Simulation summary

La₆FeSn₂ (P6̄2m, No. 189)
functional: DFT (r2SCAN)
states at the Fermi level: 0.63 per eV per atom

Sr2Zn2Bi3 (C2/m)
functional: r2SCAN+rVV10
states at the Fermi level: 0.034 per eV per atom

La₂FeIr₄Ge₃ (P4̄m2, No. 115)
functional: DFT (r2SCAN)
states at the Fermi level: 0.52 per eV per atom

Y₃RhIr₂Ga₂Sn (Amm2, No. 38)
functional: DFT (r2SCAN)
states at the Fermi level: 0.55 per eV per atom

ordered Hf₀.₂₅Ti₀.₇₅Ga (Pmma, No. 51)
functional: DFT (r2SCAN)
states at the Fermi level: 0.57 per eV per atom

LaCuON (P4/nmm, No. 129)
functional: DFT (r2SCAN)
states at the Fermi level: 0.12 per eV per atom

Ag3GeF6 (Pnnm)
functional: DFT (r2SCAN)
states at the Fermi level: 0.20 per eV per atom

Pd₆Cu₅Se (Immm, No. 71)
functional: DFT (r2SCAN)
states at the Fermi level: 0.32 per eV per atom

BaAuAl₂Sn (I4mm, No. 107)
functional: DFT (r2SCAN)
states at the Fermi level: 0.32 per eV per atom

Y4Bi2N (I4/mmm)
functional: r2SCAN+rVV10
states at the Fermi level: 0.71 per eV per atom

Nb₃S₅ (P1, No. 1)
functional: DFT (r2SCAN)
states at the Fermi level: 0.057 per eV per atom

Nb2NiSe4S2 (C2/m)
functional: r2SCAN+rVV10
states at the Fermi level: 0.16 per eV per atom

Y₂ScAuO (P4/mmm, No. 123)
functional: DFT (r2SCAN)
states at the Fermi level: 0.81 per eV per atom

Sr2CuIn (Amm2)
functional: DFT (r2SCAN)
states at the Fermi level: 0.78 per eV per atom

La₃Mg₂Ga₄ (C2/m, No. 12)
functional: DFT (r2SCAN)
states at the Fermi level: 0.49 per eV per atom

YRuZn₂ (P2₁/m, No. 11)
functional: DFT (r2SCAN)
states at the Fermi level: 0.55 per eV per atom

Pd6AuBi (Fm-3m)
functional: DFT (r2SCAN)
states at the Fermi level: 0.58 per eV per atom

Mg₂RhTe (Cmcm, No. 63)
functional: DFT (r2SCAN)
states at the Fermi level: 0.26 per eV per atom

Hf4CoN2 (Cmcm)
functional: DFT (r2SCAN)
states at the Fermi level: 0.37 per eV per atom

LaMg₄Zn (P6̄2m, No. 189)
functional: DFT (r2SCAN)
states at the Fermi level: 0.38 per eV per atom

TiAuZn (P6̄2m, No. 189)
functional: DFT (r2SCAN)
states at the Fermi level: 0.35 per eV per atom

Ti₈Mo₂Os (C2/m, No. 12)
functional: DFT (r2SCAN)
states at the Fermi level: 0.98 per eV per atom

Rh3SiB (P21/m)
functional: DFT (r2SCAN)
states at the Fermi level: 0.51 per eV per atom

Zr₄Rh₃Au (Imm2, No. 44)
functional: DFT (r2SCAN)
states at the Fermi level: 0.81 per eV per atom

IrPdZnAl (P4mm, No. 99)
functional: DFT (r2SCAN)
states at the Fermi level: 0.21 per eV per atom

SrPt₂In₂ (C2/m, No. 12)
functional: DFT (r2SCAN)
states at the Fermi level: 0.36 per eV per atom

Rh4GeSi3 (Pm)
functional: DFT (r2SCAN)
states at the Fermi level: 0.32 per eV per atom

TiTa₂NbC₄ (P2/m, No. 10)
functional: DFT (r2SCAN)
states at the Fermi level: 0.32 per eV per atom

HfVAl2 (P4/mmm)
functional: DFT (r2SCAN)
states at the Fermi level: 0.44 per eV per atom

Sc2AuGa (Fm-3m)
functional: DFT (r2SCAN)
states at the Fermi level: 0.48 per eV per atom

Y10RhCd3 (P63/mmc)
functional: DFT (r2SCAN)
states at the Fermi level: 0.82 per eV per atom

TiRh₄Ir (Cmmm, No. 65)
functional: DFT (r2SCAN)
states at the Fermi level: 0.93 per eV per atom